DFT results

Crystal & Space group & Case & Method & Remark & Result \\
\hline
4H-CSi & - & beryllium-phosphorus pair (BeSi–PC) & DFT-HSE06 & - & E$_b$ (energy cost of separating the pair) for $\mathrm{Be_{Si}}$ (q = 0) + $\mathrm{P_{C}}$ (q = +1) → ($\mathrm{Be_{Si}}$-$\mathrm{P_{C}}$) (q = +1) 1.17 eV; E$_b$ (energy cost of separating the pair) for $\mathrm{Be_{Si}}$ (q = -1) + $\mathrm{P_{C}}$ (q = +1) → ($\mathrm{Be_{Si}}$-$\mathrm{P_{C}}$) (q = 0) 1.38 eV; E$_b$ (energy cost of separating the pair) for $\mathrm{Be_{Si}}$ (q = -2) + $\mathrm{P_{C}}$ (q = +1) → ($\mathrm{Be_{Si}}$-$\mathrm{P_{C}}$) (q = -1) 1.83 eV \\
monoclinic ZrO2 & P21/c & Sc on Zr's site next to Ti on Zr's site & DFT-HSE06 & the host may rearrange around Sc_Zr–Ti_Zr(+2); the host may rearrange around Sc_Zr(+1); the host may rearrange around Ti_Zr(+2) & E$_b$ (energy cost of separating the pair) for Fermi level at the host's own trapped hole's level 0.03 eV \\
β-N$_4$Si$_3$ & P6$_3$/m & oxygen-vacancy pair (ON–VN) & DFT-HSE06 & O_N–v_N(-2) has rearranged away from the named sites; the host may rearrange around O_N(-1) & E$_b$ (energy cost of separating the pair) for $\mathrm{O_{N}}$ (q = -1) + $\mathrm{V_{N}}$ (q = -1) → ($\mathrm{O_{N}}$-$\mathrm{V_{N}}$) (q = -2) 1.08 eV \\
B4 OZn & - & sodium-vacancy pair (NaZn–VZn) & PBE0 & the host may rearrange around Na_Zn–v_Zn(0); a level of Na_Zn may be missing & E$_b$ (energy cost of separating the pair) for $\mathrm{Na_{Zn}}$ (q = -1) + $\mathrm{V_{Zn}}$ (q = +1) → ($\mathrm{Na_{Zn}}$-$\mathrm{V_{Zn}}$) (q = 0) 1.34 eV \\
HfO$_4$Zr & Pc & aluminum-magnesium pair (AlZr–MgHf), an ordered alloy & DFT-HSE06 & Al_Zr–Mg_Hf can rearrange into a lower defect & E$_b$ (energy cost of separating the pair) for $\mathrm{Al_{Zr}}$ (q = -1) + $\mathrm{Mg_{Hf}}$ (q = -2) → ($\mathrm{Al_{Zr}}$-$\mathrm{Mg_{Hf}}$) (q = -3) -0.08 eV \\
GaInO$_4$Zn & P2/m & nitrogen-tungsten pair (NO–WIn), an ordered alloy & DFT-r2SCAN & N_O–W_In(+7) has rearranged away from the named sites; N_O–W_In(+7) may not be converged; N_O(+4) may not be converged; W_In(+3) may not be converged & E$_b$ (energy cost of separating the pair) for $\mathrm{N_{O}}$ (q = +4) + $\mathrm{W_{In}}$ (q = +3) → ($\mathrm{N_{O}}$-$\mathrm{W_{In}}$) (q = +7) -2.51 eV \\
alpha-quartz O$_2$Si & - & germanium-tin pair (GeSi–SnSi) & DFT-HSE06 & - & E$_b$ (energy cost of separating the pair) for $\mathrm{Ge_{Si}}$ (q = 0) + $\mathrm{Sn_{Si}}$ (q = 0) → ($\mathrm{Ge_{Si}}$-$\mathrm{Sn_{Si}}$) (q = 0) -0.02 eV; E$_b$ (energy cost of separating the pair) for $\mathrm{Ge_{Si}}$ (q = 0) + $\mathrm{Sn_{Si}}$ (q = -1) → ($\mathrm{Ge_{Si}}$-$\mathrm{Sn_{Si}}$) (q = -1) 0.12 eV \\
ZrSiO4 & I41/amd & Al on Si's site next to N on O's site & DFT-HSE06 & Al_Si–N_O(+4) has rearranged away from the named sites; N_O(+5) can rearrange into a lower defect; N_O(+5) may not be converged; the host may rearrange around N_O(+5) & E$_b$ (energy cost of separating the pair) for $\mathrm{Al_{Si}}$ (q = -1) + $\mathrm{N_{O}}$ (q = +5) → ($\mathrm{Al_{Si}}$-$\mathrm{N_{O}}$) (q = +4) 4.43 eV \\
wurtzite GaN & P6$_3$mc & carbon-fluorine pair ($\mathrm{C_{N}}$–$\mathrm{F_{i}}$) & DFT-r2SCAN & C_N–F_i(+1) can rearrange into a lower defect; the host may rearrange around C_N–F_i(+1); C_N–F_i can rearrange into a lower defect; F_i can rearrange into a lower defect & E$_b$ (energy cost of separating the pair) for $\mathrm{C_{N}}$ (q = 0) + $\mathrm{F_{i}}$ (q = +1) → ($\mathrm{C_{N}}$-$\mathrm{F_{i}}$) (q = +1) 2.03 eV \\
cubic O$_3$Y$_2$ & - & nitrogen-vacancy pair (NO–VO) & DFT-HSE06 & N_O–v_O(+6) has rearranged away from the named sites; N_O–v_O(+6) may not be converged & E$_b$ (energy cost of separating the pair) for Fermi level at the host's own trapped hole's level -2.26 eV \\
monoclinic HfO2 & P21/c & C on O's site next to a vacancy of O & DFT-HSE06 & C_O–v_O(+8) may not be converged; the host may rearrange around C_O(+6); C_O(+6) may not be converged & E$_b$ (energy cost of separating the pair) for $\mathrm{C_{O}}$ (q = +6) + $\mathrm{V_{O}}$ (q = +2) → ($\mathrm{C_{O}}$-$\mathrm{V_{O}}$) (q = +8) -2.37 eV \\
rutile O$_2$Ti & - & niobium-vacancy pair (NbTi–VTi) & DFT-HSE06 & sensitive to the host's soft mode & E$_b$ (energy cost of separating the pair) for $\mathrm{Nb_{Ti}}$ (q = +1) + $\mathrm{V_{Ti}}$ (q = -4) → ($\mathrm{Nb_{Ti}}$-$\mathrm{V_{Ti}}$) (q = -3) 0.32 eV \\
hexagonal GeO$_2$ & - & fluorine-hafnium pair (FO–HfGe) & PBE0 & - & E$_b$ (energy cost of separating the pair) for $\mathrm{F_{O}}$ (q = +1) + $\mathrm{Hf_{Ge}}$ (q = 0) → ($\mathrm{F_{O}}$-$\mathrm{Hf_{Ge}}$) (q = +1) 0.49 eV \\
2H-AlN & - & boron-oxygen pair (BAl–ON) & PBE0 & - & E$_b$ (energy cost of separating the pair) for $\mathrm{B_{Al}}$ (q = 0) + $\mathrm{O_{N}}$ (q = +1) → ($\mathrm{B_{Al}}$-$\mathrm{O_{N}}$) (q = +1) 0.85 eV; E$_b$ (energy cost of separating the pair) for $\mathrm{B_{Al}}$ (q = 0) + $\mathrm{O_{N}}$ (q = 0) → ($\mathrm{B_{Al}}$-$\mathrm{O_{N}}$) (q = 0) 1.41 eV; E$_b$ (energy cost of separating the pair) for $\mathrm{B_{Al}}$ (q = 0) + $\mathrm{O_{N}}$ (q = -1) → ($\mathrm{B_{Al}}$-$\mathrm{O_{N}}$) (q = -1) 1.31 eV \\
cubic AsB & - & arsenic-vacancy pair (AsB–VB) & DFT-HSE06 & - & E$_b$ (energy cost of separating the pair) for $\mathrm{As_{B}}$ (q = +2) + $\mathrm{V_{B}}$ (q = -1) → ($\mathrm{As_{B}}$-$\mathrm{V_{B}}$) (q = +1) 1.49 eV; E$_b$ (energy cost of separating the pair) for $\mathrm{As_{B}}$ (q = +1) + $\mathrm{V_{B}}$ (q = -1) → ($\mathrm{As_{B}}$-$\mathrm{V_{B}}$) (q = 0) 2.03 eV; E$_b$ (energy cost of separating the pair) for $\mathrm{As_{B}}$ (q = +1) + $\mathrm{V_{B}}$ (q = -2) → ($\mathrm{As_{B}}$-$\mathrm{V_{B}}$) (q = -1) 2.42 eV \\
beta-Ga2O3 & C2/m & Mg on Ga's site next to Mg on Ga's site & PBE0 & - & E$_b$ (energy cost of separating the pair) for $\mathrm{Mg_{Ga}}$ (q = 0) + $\mathrm{Mg_{Ga}}$ (q = +1) → ($\mathrm{Mg_{Ga}}$-$\mathrm{Mg_{Ga}}$) (q = +1) 0.07 eV; E$_b$ (energy cost of separating the pair) for $\mathrm{Mg_{Ga}}$ (q = 0) + $\mathrm{Mg_{Ga}}$ (q = 0) → ($\mathrm{Mg_{Ga}}$-$\mathrm{Mg_{Ga}}$) (q = 0) -0.03 eV; E$_b$ (energy cost of separating the pair) for $\mathrm{Mg_{Ga}}$ (q = -1) + $\mathrm{Mg_{Ga}}$ (q = 0) → ($\mathrm{Mg_{Ga}}$-$\mathrm{Mg_{Ga}}$) (q = -1) -0.11 eV; E$_b$ (energy cost of separating the pair) for $\mathrm{Mg_{Ga}}$ (q = -1) + $\mathrm{Mg_{Ga}}$ (q = -1) → ($\mathrm{Mg_{Ga}}$-$\mathrm{Mg_{Ga}}$) (q = -2) -0.46 eV \\
zircon-type HfO$_4$Si & - & phosphorus-vacancy pair (PSi–VSi) & DFT-HSE06 & P_Si–v_Si(+1) can rearrange into a lower defect; P_Si–v_Si can rearrange into a lower defect; v_Si(+2) can rearrange into a lower defect; the host may rearrange around v_Si(+2); v_Si can rearrange into a lower defect & E$_b$ (energy cost of separating the pair) for E$_F$ at the VBM -0.49 eV \\
bixbyite In2O3 & Ia-3 & vacancy of In next to interstitial H & PBE0 & the host may rearrange around v_In–H_i(+1) & E$_b$ (energy cost of separating the pair) for $\mathrm{V_{In}}$ (q = 0) + $\mathrm{H_{i}}$ (q = +1) → ($\mathrm{V_{In}}$-$\mathrm{H_{i}}$) (q = +1) 1.31 eV \\
corundum (Al$_2$O$_3$) & - & carbon-hafnium pair (CAl–HfAl) & DFT-r2SCAN & C_Al–Hf_Al(-3) has rearranged away from the named sites; the host may rearrange around C_Al–Hf_Al(-3); the host may rearrange around C_Al(-3) & E$_b$ (energy cost of separating the pair) for $\mathrm{C_{Al}}$ (q = -3) + $\mathrm{Hf_{Al}}$ (q = 0) → ($\mathrm{C_{Al}}$-$\mathrm{Hf_{Al}}$) (q = -3) 2.94 eV \\
CaF2 & Fm-3m & O on F's site next to interstitial F & PBE0 & O_F–F_i(+2) has rearranged away from the named sites; the host may rearrange around O_F(+2) & E$_b$ (energy cost of separating the pair) for $\mathrm{O_{F}}$ (q = +2) + $\mathrm{F_{i}}$ (q = 0) → ($\mathrm{O_{F}}$-$\mathrm{F_{i}}$) (q = +2) 1.34 eV \\
ZB AsGa & - & zinc-vacancy pair (ZnGa–VGa) & DFT-HSE06 & Zn_Ga–v_Ga can rearrange into a lower defect; v_Ga can rearrange into a lower defect & E$_b$ (energy cost of separating the pair) for $\mathrm{Zn_{Ga}}$ (q = -1) + $\mathrm{V_{Ga}}$ (q = -1) → ($\mathrm{Zn_{Ga}}$-$\mathrm{V_{Ga}}$) (q = -2) -0.09 eV; E$_b$ (energy cost of separating the pair) for $\mathrm{Zn_{Ga}}$ (q = -1) + $\mathrm{V_{Ga}}$ (q = -2) → ($\mathrm{Zn_{Ga}}$-$\mathrm{V_{Ga}}$) (q = -3) -0.35 eV; E$_b$ (energy cost of separating the pair) for $\mathrm{Zn_{Ga}}$ (q = -1) + $\mathrm{V_{Ga}}$ (q = -3) → ($\mathrm{Zn_{Ga}}$-$\mathrm{V_{Ga}}$) (q = -4) -0.84 eV \\
zinc-blende GeSi & - & phosphorus-oxygen pair ($\mathrm{P_{Si}}$–$\mathrm{O_{i}}$), an ordered alloy & DFT-HSE06 & P_Si–O_i(+1) can rearrange into a lower defect; P_Si(+1) can rearrange into a lower defect & E$_b$ (energy cost of separating the pair) for E$_F$ at the VBM 0.16 eV; E$_b$ (energy cost of separating the pair) for E$_F$ at midgap 0.16 eV; E$_b$ (energy cost of separating the pair) for E$_F$ at the CBM 0.16 eV; E$_b$ (energy cost of separating the pair) for neutral defects 0.16 eV \\
rock-salt MgO & - & fluorine-vacancy pair (FO–VMg) & PBE0 & - & E$_b$ (energy cost of separating the pair) for $\mathrm{F_{O}}$ (q = +1) + $\mathrm{V_{Mg}}$ (q = +1) → ($\mathrm{F_{O}}$-$\mathrm{V_{Mg}}$) (q = +2) 0.36 eV; E$_b$ (energy cost of separating the pair) for $\mathrm{F_{O}}$ (q = +1) + $\mathrm{V_{Mg}}$ (q = 0) → ($\mathrm{F_{O}}$-$\mathrm{V_{Mg}}$) (q = +1) 0.68 eV; E$_b$ (energy cost of separating the pair) for $\mathrm{F_{O}}$ (q = +1) + $\mathrm{V_{Mg}}$ (q = -1) → ($\mathrm{F_{O}}$-$\mathrm{V_{Mg}}$) (q = 0) 1.15 eV; E$_b$ (energy cost of separating the pair) for $\mathrm{F_{O}}$ (q = +1) + $\mathrm{V_{Mg}}$ (q = -2) → ($\mathrm{F_{O}}$-$\mathrm{V_{Mg}}$) (q = -1) 1.45 eV \\
zinc-blende BN & - & carbon-oxygen pair (CB–ON) & DFT-HSE06 & C_B–O_N(-3) has rearranged away from the named sites; some electrons of C_B–O_N(-3) may be the host's own & E$_b$ (energy cost of separating the pair) for $\mathrm{C_{B}}$ (q = -1) + $\mathrm{O_{N}}$ (q = -1) + e⁻ → ($\mathrm{C_{B}}$-$\mathrm{O_{N}}$) (q = -3) 2.16 eV \\